Within OFR2, CrMnPt4Al2 [P4/mmm] (remark: not the ground state) is found to have a cell volume V (8 atoms) of 114.4 Å³. Within r²SCAN, KBaBiO4 [I4mm] is found to have a cell volume (Z = 2) of 240.2 Å³ and a volume per atom of 17.16 Å³. Within PET-OMAD-S (machine-learned potential), CuPt-ordered Ga2PAs [R3m] is found to have a unit cell volume (hexagonal axes) of 258.8 Å³, a number of formula units Z of 3 and a volume per atom of 21.57 Å³. WMnFe4 [F-43m] was studied in r²SCAN, where its cell volume equals 302.9 Å³ and its number of atoms in the cell equals 24. YNi2P2C [I4/mmm] was studied in PET-OMat-S (machine-learned potential), where its volume of the unit cell (Z = 2) equals 161.7 Å³ and its volume per atom equals 13.48 Å³. PdFePtNi [Pmmm] was studied in MACE-MPA-0 (machine-learned potential), where its volume of the unit cell equals 54.81 Å³, its number of atoms in the cell equals 4 and its volume per atom equals 13.70 Å³. Within r²SCAN, CoRh2Zn [P4/mmm] is found to have a cell volume (4 atoms) of 52.76 Å³. Within r²SCAN, Th2FeB10 [Pbam] is found to have a volume of the conventional unit cell (26 atoms) of 264.2 Å³ and a volume per atom of 10.16 Å³.